{"formula": "FeWTe2", "sg": "P3m1, no. 156", "xc": "r2SCAN+rVV10", "E above hull [meV/atom]": 170, "cohesive energy (E_coh) [eV atom⁻¹]": 4.51, "N(EF) [per eV per atom]": 0.011, "band-structure Sommerfeld coefficient γ_band [mJ/(mol K²)]": 0.12, "ρ [g/cm^3]": 8.98, "formation energy with SOC [eV atom⁻¹]": 0.097}
{"formula": "LaAu3Sc4O12", "sg": "Im-3, no. 204", "xc": "r²SCAN", "heat capacity Cv at 50 K [J/(mol K)]": 56, "heat capacity Cv at 100 K [J/(mol K)]": 152, "heat capacity Cv at 200 K [J/(mol K)]": 304, "heat capacity Cv at 298 K [J/(mol K)]": 386, "heat capacity Cv at 600 K [J/(mol K)]": 466, "heat capacity Cv at 1000 K [J/(mol K)]": 486}
{"formula": "Zr3Co2Au", "sg": "P4/mmm", "xc": "r²SCAN", "E above hull [meV/atom]": 38, "cohesive energy (E_coh) [eV atom⁻¹]": 5.37, "N(EF) [per eV per atom]": 0.63, "band-structure Sommerfeld coefficient γ_band [mJ/(mol K²)]": 8.94, "ρ [g/cm^3]": 9.22, "formation energy with SOC [eV atom⁻¹]": -0.385}
{"formula": "TiNiIr2", "sg": "P4/mmm, no. 123", "xc": "r²SCAN", "E above hull [meV/atom]": 4, "cohesive energy (E_coh) [eV atom⁻¹]": 6.58, "N(EF) [per eV per atom]": 0.54, "band-structure Sommerfeld coefficient γ_band [mJ/(mol K²)]": 5.04, "ρ [g/cm^3]": 15.23, "formation energy with SOC [eV atom⁻¹]": -0.685}
{"formula": "CaZnAl", "sg": "Imm2, no. 44", "xc": "r²SCAN", "E above hull [meV/atom]": 0.0, "cohesive energy (E_coh) [eV atom⁻¹]": 2.72, "N(EF) [per eV per atom]": 0.37, "band-structure Sommerfeld coefficient γ_band [mJ/(mol K²)]": 2.58, "ρ [g/cm^3]": 3.40}
{"formula": "HfNbS2Te2", "sg": "P3m1, no. 156", "xc": "PBEsol+DMFT", "Sommerfeld coefficient γ [mJ/(mol K²)]": 11.946}
{"formula": "Rh4Ir5", "sg": "I4/mmm, no. 139", "xc": "r²SCAN", "E above hull [meV/atom]": 2, "cohesive energy (E_coh) [eV atom⁻¹]": 6.40, "N(EF) [per eV per atom]": 0.90, "band-structure Sommerfeld coefficient γ_band [mJ/(mol K²)]": 19.08, "ρ [g/cm^3]": 18.11, "formation energy with SOC [eV atom⁻¹]": -0.037}
{"formula": "Li4(OH)3Cl", "sg": "P21/m, no. 11", "xc": "r²SCAN", "50 K vibrational entropy [J/(mol K)]": 11, "100 K vibrational entropy [J/(mol K)]": 40, "200 K vibrational entropy [J/(mol K)]": 107, "298 K vibrational entropy [J/(mol K)]": 169, "600 K vibrational entropy [J/(mol K)]": 315, "1000 K vibrational entropy [J/(mol K)]": 436}
{"formula": "Cu2SnF8", "sg": "C2/m, no. 12", "xc": "r²SCAN", "50 K vibrational entropy [J/(mol K)]": 26, "100 K vibrational entropy [J/(mol K)]": 84, "200 K vibrational entropy [J/(mol K)]": 194, "298 K vibrational entropy [J/(mol K)]": 279, "600 K vibrational entropy [J/(mol K)]": 453, "1000 K vibrational entropy [J/(mol K)]": 590}
{"formula": "Zr2Co", "sg": "I4/mcm, no. 140", "xc": "r²SCAN", "50 K vibrational entropy [J/(mol K)]": 9.9, "100 K vibrational entropy [J/(mol K)]": 36.6, "200 K vibrational entropy [J/(mol K)]": 79.2, "298 K vibrational entropy [J/(mol K)]": 107.1, "600 K vibrational entropy [J/(mol K)]": 158.1, "1000 K vibrational entropy [J/(mol K)]": 196.2}
{"formula": "La2Rh4AuSb3", "sg": "P-4m2", "xc": "r²SCAN", "E above hull [meV/atom]": 12, "cohesive energy (E_coh) [eV atom⁻¹]": 4.92, "N(EF) [per eV per atom]": 0.47, "band-structure Sommerfeld coefficient γ_band [mJ/(mol K²)]": 11.0, "ρ [g/cm^3]": 9.75, "formation energy with SOC [eV atom⁻¹]": -0.850}
{"formula": "Fe3PbGe2", "sg": "P-6m2, no. 187", "xc": "PBEsol+DMFT", "Sommerfeld coefficient γ [mJ/(mol K²)]": 186.30}